Computed values

Within r²SCAN+rVV10, AgCd<sub>2</sub>InS<sub>4</sub> (I-42m, #121) is found to have a mean phonon frequency ⟨ω⟩ for Ag atoms of 69 cm^-1, a mean phonon frequency ⟨ω⟩ for Cd atoms of 98 cm^-1, a mean phonon frequency ⟨ω⟩ for In atoms of 126 cm^-1 and a mean phonon frequency ⟨ω⟩ for S atoms of 252 cm^-1.